compound	symmetry	theory	remark	result
IrTeF	P3m1	PET-MAD-S 1.6+D3(BJ) (machine-learned potential)	-	unit-cell volume (3 atoms) 55.70 Å³
Al4NPAs2	P-42m, No. 111	HSE06	-	unit-cell volume 147.1 Å³; number of formula units Z 1; volume per atom 18.38 Å³
Mg3ZnO4	R3m	rigid-ion Morse (force field)	-	unit-cell volume (hexagonal axes, 48 atoms) 455.0 Å³
Cu4SiCO6	C2	MACE-MPA-0 (machine-learned potential)	-	unit-cell volume (24 atoms) 356.4 Å³
Nb2PtPd	I4/mmm, No. 139	PBEsol	-	unit-cell volume 126.3 Å³; number of atoms in the cell 8
tetragonal SrTiO3	-	PET-OMAD-S (machine-learned potential)	-	unit-cell volume 235.0 Å³; number of atoms in the cell 20
KNaCd2Bi2	P-3m1, No. 164	r2SCAN	-	unit-cell volume 189.1 Å³; number of formula units Z 1; volume per atom 31.52 Å³
La2Ni2GeSi	P-6m2, No. 187	r2SCAN	-	unit-cell volume (6 atoms) 125.6 Å³
BaSrC2O6	P21/m, No. 11	r2SCAN	-	unit-cell volume (20 atoms) 291.7 Å³
SnPTe3	P21/m, No. 11	PET-OMAD-S (machine-learned potential)	-	unit-cell volume (Z = 2) 287.6 Å³
Hf3Si2N	P-3m1, No. 164	HSE06	doubtful: it relaxed to a cell whose proportions differ from the given one's by over 8%	unit-cell volume (Z = 1) 97.84 Å³; volume per atom 16.31 Å³
Co4InBi	P-6m2, No. 187	PET-OMat-S (machine-learned potential)	-	unit-cell volume (Z = 1) 87.88 Å³
La2GaGe2	Cmcm, No. 63	LDA	-	unit-cell volume (Z = 4) 469.2 Å³; volume per atom 23.46 Å³
In7P3Sb4	Imm2	PBEsol+D3(BJ)	-	unit-cell volume 838.9 Å³; number of formula units Z 2
Sn3(AsO4)F3	R3, No. 146	r2SCAN	-	unit-cell volume (hexagonal axes) 607.2 Å³; number of atoms in the cell 33
SiGeO4	P1, No. 1	rigid-ion Morse (force field)	-	unit-cell volume 241.2 Å³; number of formula units Z 2